Calculated properties

## Ta₃FeB₇ in Cmcm
r²SCAN results
total magnetic moment per atom: 0.00 μB/atom

## C₁₀H₆CuN₄NiS₄ in P4₂/mmc
r²SCAN+rVV10 results
total magnetic moment per atom: 0.00 μB/atom

## CuCrZrSe₄ in Imma
r²SCAN results
total magnetic moment per atom: 0.00 μB/atom

## AgCuF4 in P21/c
r²SCAN+U results
total magnetic moment per atom: 0.00 μB/atom

## Ca₂Pd₂Sn in C2/c
r²SCAN results
total magnetic moment per atom: 0.00 μB/atom

## NaNpI₆ in R3̄
r²SCAN+rVV10 results
total magnetic moment per atom: 0.00 μB/atom

## MgTi₂O₄ in I4₁/a
r²SCAN+U results
total magnetic moment per atom: 0.00 μB/atom

## K₂Sc₁₂Ge₃P₂S₁₀ in C2/m
r²SCAN results
total magnetic moment per atom: 0.00 μB/atom